Calculated properties

Within r²SCAN, MgPt7 (space group Fm-3m, #225) is found to have a total spin moment per formula unit of 0.00 μB.
Within r2SCAN+rVV10, Mn3SiSe5 (space group P21, #4) is found to have a total spin moment per formula unit of 0.00 μB.
AgAlGeSe4 (space group I-4, #82) was studied in r2SCAN+rVV10, where its total spin moment per formula unit equals 0.00 μB.
Cu2MnSnS4 (space group Fmm2, #42) was studied in GGA-PBEsol (remark: another spin order may be lower), where its total spin moment per formula unit equals 4.80 μB.
BaSrCu2O4 (space group P42/nnm, #134) was studied in r2SCAN+U, where its total spin moment per formula unit equals 0.00 μB.
Ni7Zn (space group Fm-3m) was studied in TM (remark: doubtful), where its total spin moment per formula unit equals 3.41 μB.
Within r2SCAN+rVV10, Ag2ZnSiS4 (space group Pc, #7) is found to have a total spin moment per formula unit of 0.00 μB.
MgZrAs2 (space group R-3m) was studied in r²SCAN, where its total spin moment per formula unit equals 0.00 μB.
Within r2SCANh, Ni2In-type SrH2 is found to have a total spin moment per formula unit of 0.00 μB.
Within r²SCAN, Li3CoB3O7 (space group P-1, #2) is found to have a total spin moment per formula unit of 0.00 μB.
AcSI (space group R-3m, #166) was studied in r²SCAN, where its total spin moment per formula unit equals 0.00 μB.
Within r²SCAN, Na3V(SO4)3 (space group R-3) (remark: the magnetic order is undecided) is found to have a total spin moment per formula unit of 2.00 μB.
CaCu3Al2Os2O12 (space group Pn-3, #201) was studied in r2SCAN+U, where its total spin moment per formula unit equals 3.0 μB.
Within r²SCAN, Li6Zn6V5SbO24 (space group P1, #1) is found to have a total spin moment per formula unit of 0.00 μB.
MgCoF4 (space group Cmmm, #65) was studied in HSE (remark: another spin order may be lower), where its total spin moment per formula unit equals 3.0 μB.
Within r²SCAN, Ce2PdIn8 (space group P4/mmm, #123) (remark: other calculations of this phase find no net moment) is found to have a total spin moment per formula unit of 2.01 μB.